DFT results

Formula	Space group	Method	Result
Ga2Al4N3P3	Cm, No. 8	PET-OMAD-S (machine-learned potential)	volume of the conventional unit cell 360.1 Å³; number of formula units Z 2
TaPO	C2/m	DFT-PBEsol	unit cell volume (Z = 8) 456.2 Å³